DFT results

| compound | space group | system | theory | result |
|---|---|---|---|---|
| stannite-type silver zinc tin sulfide | - | substitutional Ni impurity at the Sn site (NiSn), growth conditions most conducive to defect formation | r²SCAN with HSE06 band edges | formation energy (E_F = E_g/2) 1.63 eV |
| Sr2MgSe3 | Immm | - | r²SCAN | atomic volume 27.5 Å³ per atom |